Calculated properties

According to DFT (PBEsol), RhRuZrY₄N (C2) has a density of 6.67 g/cm³, an energy above competing phases of 79 meV/atom and a states at Fermi level of 0.77 per eV per atom.

According to DFT (r2SCAN), Sc₆C₂NSe₃ (C2/m) has a reflectance (450 nm) of 35 %, a reflectance (550 nm) of 37 %, a reflectance (633 nm) of 35 % and a reflectance (650 nm) of 35 %.

At the DFT (r2SCAN) level, Au₃Ba₄Br (Cmmm) (remark: metallic, and in good metals electrons carry most of the heat) shows a bulk over shear modulus of 2.22, a longitudinal sound speed of 2.56 km/s, a transverse sound speed of 1.36 km/s, a mean sound speed of 1.52 km/s, a Debye temperature of 135 K and a minimum lattice thermal conductivity of 0.26 W/(m K).

According to r2SCAN+rVV10 and r2SCAN, potassium bicarbonate (P2₁/c) has an electron Frohlich coupling of 3.96, an electron polaron binding of 209 meV, an electron polaron mass of 2.2 m_e, a hole Frohlich coupling of 9.43 and a mean longitudinal polar phonon of 51 meV.

According to hybrid DFT (HSE06), C12H12AgN3O3S (P-1) has a calculated band gap of 4.15 eV.

At the r2SCAN+rVV10 level, C₁₂H₁₆FNO₅ (P2₁) shows an energy above hull of 234 meV/atom, a cohesive energy of 4.69 eV/atom and a density of 1.55 g/cm³.

According to DFT (r2SCAN), RuZrSc (Ima2) has a plasma frequency of 3.54 eV, a rms Fermi velocity of 3.12 ×10⁵ m/s, a resistivity times mean free path of 13.6 ×10⁻¹⁶ Ω m², a lowest plasma frequency of 3.29 eV, a highest plasma frequency of 3.76 eV and a resistivity times mean free path along best axis of 12.4 ×10⁻¹⁶ Ω m².

At the r2SCAN+rVV10 level, a-Al₀.₇Nb₀.₂₄La₀.₀₆O₁.₇₄ (remark: a learned potential made the glass; this method failed its lab check; its conductivities tend to be low) shows a Allen-Feldman thermal conductivity at 300 K of 1.05 W/(m K) and a thermal diffusivity at 300 K of 0.448 mm²/s.